At the r2SCAN+rVV10 level, rhombohedral BiAs₃Te₆ [R-3m] shows a net magnetic moment of 0.00 μB/formula unit.

At the PBEsol level, tetragonal HgCd₃Te₄ (mercury cadmium telluride) [P-4m2] shows a net magnetic moment of 0.00 μB/formula unit.

According to HSEsol, HfMnAu6 [C2/m] has a net magnetic moment of 4.64 μB/formula unit.

According to HSE06, orthorhombic Pb₂MgF₆ (lead magnesium fluoride) [Aea2] has a net magnetic moment of 0.00 μB/formula unit.

According to r2SCAN, monoclinic Mn-Ir compound MnIr₂ [Cm] has a net magnetic moment of 0.00 μB/formula unit.

According to r2SCAN, triclinic Li₂₄CuNb₇O₂₈ (lithium copper niobium oxide) [P1] has a net magnetic moment of 0.00 μB/formula unit.

At the vdW-DF-cx level, perovskite KCuF₃ [I4/mcm] shows a net magnetic moment of 0.00 μB/formula unit.

At the r2SCAN level, InZrS2 [R-3m] shows a net magnetic moment of 0.00 μB/formula unit.